DFT results

crystal	space group	method	Curie temperature (Tc) [K]	mean-field estimate of the ordering temperature [K]	Curie–Weiss temperature [K]	width of the magnon spectrum [meV]
Cs3 F9 Na2 Zn1	P$\bar{3}$m1	r²SCAN	76	135	56	481
Al3 Ni1 Ti2	P6$_{3}$/mmc	r²SCAN	306	550	550	441